According to DFT (PBEsol), orthorhombic CoNi$_3$V$_2$Si$_6$ (space group #42) has a volume of the conventional unit cell (Z = 4) of 625.4 Å³ and a volume per atom of 13.03 Å³. According to hybrid DFT (HSE06), monoclinic Cu$_3$BiTe$_4$ (space group #12) has a volume of the conventional unit cell (16 atoms) of 401.6 Å³.